Calculated properties

crystal, symmetry, theory, result
Sr2NiIr3Sn4, P-4m2, r2SCAN meta-GGA, minimum Ir–Sn interatomic distance 2.61 angstrom; minimum Ni–Sn interatomic distance 2.61 angstrom; minimum Sr–Ni interatomic distance 3.45 angstrom
TiOBr, No. 59, r²SCAN+U+rVV10, Ti-site Vzz -1.56 ×10²¹ V/m²; asymmetry parameter η of the Ti EFG tensor 0.46; Ti quadrupolar coupling constant CQ (absolute value) 9.30 MHz; Ti NQR frequency ν_NQR (highest line) 1.95 MHz; O-site Vzz -1.91 ×10²¹ V/m²; asymmetry parameter η of the O EFG tensor 0.45